r²SCAN, with independent particles gives bct In an extinction coefficient k of the film at 365 nm of 3.84 and an optical constant n of the film at a wavelength of 365 nm of 0.42.